{"formula": "tetragonal ZnPd4Y5", "sg": "P4/mmm", "xc": "r2SCAN", "avg. Bader charge (Y) [e]": 1.62, "avg. Bader charge (Pd) [e]": -1.68, "avg. Bader charge (Zn) [e]": -1.36}
{"formula": "hexagonal PdNiLa2As2", "sg": "P-6m2", "xc": "r2SCAN", "avg. Bader charge (La) [e]": 1.61, "avg. Bader charge (Ni) [e]": -0.37, "avg. Bader charge (Pd) [e]": -0.68, "avg. Bader charge (As) [e]": -1.08}
{"formula": "orthorhombic Cr2ScS4", "sg": "Imma", "xc": "r2SCAN", "avg. Bader charge (Sc) [e]": 1.84, "avg. Bader charge (Cr) [e]": 1.34, "avg. Bader charge (S) [e]": -1.13}
{"formula": "C18H20N4O8", "sg": "P-1", "xc": "r²SCAN+rVV10", "avg. Bader charge (C) [e]": 0.55, "avg. Bader charge (H) [e]": 0.28, "avg. Bader charge (O) [e]": -1.26, "avg. Bader charge (N) [e]": -1.36}
{"formula": "trigonal Ac2H2SeS", "sg": "P-3m1", "xc": "r2SCAN", "avg. Bader charge (Ac) [e]": 2.03, "avg. Bader charge (H) [e]": -0.67, "avg. Bader charge (Se) [e]": -1.33, "avg. Bader charge (S) [e]": -1.39}
{"formula": "monoclinic PrNaGeS4", "sg": "P21/m", "xc": "r2SCAN", "avg. Bader charge (Na) [e]": 0.90, "avg. Bader charge (Pr) [e]": 2.00, "avg. Bader charge (Ge) [e]": 1.41, "avg. Bader charge (S) [e]": -1.08}
{"formula": "RhAu2Zn6", "sg": "C2/m", "xc": "r2SCAN", "avg. Bader charge (Rh) [e]": -0.73, "avg. Bader charge (Au) [e]": -0.67, "avg. Bader charge (Zn) [e]": 0.35}
{"formula": "CaPt2Sn2", "sg": "P21/m", "xc": "r2SCAN", "avg. Bader charge (Ca) [e]": 1.48, "avg. Bader charge (Pt) [e]": -1.30, "avg. Bader charge (Sn) [e]": 0.56}
{"formula": "MgPt2Zn3Si2", "sg": "P3m1", "xc": "r2SCAN", "avg. Bader charge (Mg) [e]": 1.64, "avg. Bader charge (Pt) [e]": -2.01, "avg. Bader charge (Zn) [e]": 0.41, "avg. Bader charge (Si) [e]": 0.58}
{"formula": "monoclinic Al3Au7Ca2", "sg": "P2/m", "xc": "r2SCAN", "avg. Bader charge (Ca) [e]": 1.48, "avg. Bader charge (Au) [e]": -1.10, "avg. Bader charge (Al) [e]": 1.59}
{"formula": "KSbP2S6", "sg": "P21", "xc": "r2SCAN", "avg. Bader charge (K) [e]": 0.85, "avg. Bader charge (Sb) [e]": 1.33, "avg. Bader charge (P) [e]": 1.39, "avg. Bader charge (S) [e]": -0.83}
{"formula": "monoclinic In2Sr2BaAs4", "sg": "C2/m", "xc": "r²SCAN+rVV10", "avg. Bader charge (Ba) [e]": 1.26, "avg. Bader charge (Sr) [e]": 1.46, "avg. Bader charge (In) [e]": 0.55, "avg. Bader charge (As) [e]": -1.32}
{"formula": "monoclinic MnZn4O5", "sg": "Cm", "xc": "r²SCAN+U", "avg. Bader charge (Zn) [e]": 1.28, "avg. Bader charge (Mn) [e]": 1.44, "avg. Bader charge (O) [e]": -1.31}
{"formula": "orthorhombic Cu3La2Si5", "sg": "Ibam", "xc": "r2SCAN", "avg. Bader charge (La) [e]": 1.50, "avg. Bader charge (Cu) [e]": -0.39, "avg. Bader charge (Si) [e]": -0.36}
{"formula": "orthorhombic AgTl2BrCl2", "sg": "Cmcm", "xc": "r²SCAN+rVV10", "avg. Bader charge (Tl) [e]": 0.70, "avg. Bader charge (Ag) [e]": 0.54, "avg. Bader charge (Br) [e]": -0.58, "avg. Bader charge (Cl) [e]": -0.68}
{"formula": "HfTi3Mn4", "sg": "P4/mmm", "xc": "r2SCAN", "avg. Bader charge (Hf) [e]": 0.91, "avg. Bader charge (Ti) [e]": 1.01, "avg. Bader charge (Mn) [e]": -0.98}